Computed values

- K2NiWO2(PO4)2 (P4_12_12): r2SCAN+U mean Bader basin volume (K) 19.7 Å³, mean Bader basin volume (Ni) 8.8 Å³, mean Bader basin volume (W) 8.8 Å³, mean Bader basin volume (P) 2.8 Å³, mean Bader basin volume (O) 15.3 Å³
- NaBi2 (Fd-3m), Pb_{Bi} defect, 1 of 16 replaced: LDA (remark: doubtful) density of states within about 0.4 eV of the Fermi level 0.277 states/eV per atom